First-principles data

K2IrH6 (space group Fm-3m) / r²SCAN / unit cell volume: 548.3 Å³ / number of atoms in the cell: 36
ordered Cs₀.₅K₀.₅NbO₃ (space group R3m) / GGA-PBEsol / cell volume (hexagonal axes): 413.1 Å³ / number of atoms in the cell: 30 / volume per atom: 13.77 Å³
CoLa₃Zn (space group P2₁/m) / r²SCAN / unit cell volume: 278.7 Å³ / number of formula units Z: 2
Be₁₇O₂₉Sr₁₂ (space group F4̄3m) / r²SCAN / unit cell volume (232 atoms): 3090 Å³ / volume per atom: 13.32 Å³
Li₂O₇W₂ (space group P1̄) / r2SCAN+U / volume of the conventional unit cell: 271.9 Å³ / number of formula units Z: 2 / volume per atom: 12.36 Å³
Ga₅P₃Sb₂ (space group I4̄m2) / GGA-PBEsol / volume of the unit cell: 464.4 Å³ / number of formula units Z: 2 / volume per atom: 23.22 Å³
C23H13NO2 (space group P21/m) / r2SCAN+rVV10 / unit cell volume (78 atoms): 759.7 Å³
ordered W₀.₅Mo₀.₅S₂ (space group Pm) / GFN1-xTB (tight binding) / unit cell volume: 103.1 Å³ / number of atoms in the cell: 6
O₃PdZr (space group P1̄) / r²SCAN / unit cell volume: 960.0 Å³ / number of formula units Z: 16
AlW7 (space group Cmmm) / GFN1-xTB (tight binding) / unit cell volume (Z = 2): 269.2 Å³ / volume per atom: 16.82 Å³
CaFeO₄Ru (space group P2₁/m) / r2SCAN+U / conventional cell volume (28 atoms): 303.0 Å³ / volume per atom: 10.82 Å³
Al₂InO₆Y (space group P3̄m1) / GGA-PBEsol / volume of the unit cell (10 atoms): 113.0 Å³
O₈Si₂SnZr (space group Immm) / CHGNet 0.3.0 (machine-learned potential) / unit cell volume: 248.5 Å³ / number of atoms in the cell: 24
MnO (space group I4̄m2) / r²SCAN / conventional cell volume (4 atoms): 51.08 Å³ / volume per atom: 12.77 Å³
RbPdH3 (space group P63/mmc) / GGA-PBEsol / cell volume V: 158.7 Å³ / number of atoms in the cell: 10 / volume per atom: 15.87 Å³
F₆Ge₄S (space group R3) / rev-vdW-DF2 / volume of the conventional unit cell (hexagonal axes, Z = 3): 571.3 Å³